Simulation summary

crystal	space group	functional	convex hull distance ΔE_hull [meV atom⁻¹]	crystal binding energy relative to isolated atoms [eV per atom]	ρ [g/cc]
Li2CaRhF8	Cmmm	r2SCAN	76	4.28	3.49
ScMnAsO	P4/nmm	r2SCAN	99	5.20	5.14